Simulation summary

Task: estimate the LAK result for PbFI [P4/nmm].
Answer: unit cell volume (6 atoms) 170.1 Å³ and volume per atom 28.35 Å³

Task: estimate the DFT (r2SCAN) result for orthorhombic WTi₃Si₈ [#38].
Answer: unit cell volume (24 atoms) 338.0 Å³ and volume per atom 14.08 Å³

Task: estimate the optB88-vdW result for orthorhombic ZrHf₃O₈ [#38].
Answer: unit cell volume 265.8 Å³, number of formula units Z 2 and volume per atom 11.07 Å³

Q: What does r2SCAN+D4 give for ZnPoO3 [P4mm]?
A: The unit cell volume is 65.00 Å³ and the number of atoms in the cell is 5.

Task: estimate the DFT-PBEsol result for rhombohedral ZnMg₃SeTe₃ [#160].
Answer: unit cell volume (hexagonal axes) 721.8 Å³ and number of atoms in the cell 24

Task: estimate the DFT (LDA) result for hexagonal HfBaS₃ [#194].
Answer: unit cell volume 234.7 Å³ and number of formula units Z 2

Task: estimate the DFT (r2SCAN) result for tetragonal In₅NiY [#123].
Answer: unit cell volume 156.0 Å³ and number of atoms in the cell 7

Task: estimate the PET-OMat-S+D3(BJ) (machine-learned potential) result for trigonal Sb₄Se₄Br₃Cl [#156].
Answer: unit cell volume 351.3 Å³ and number of formula units Z 1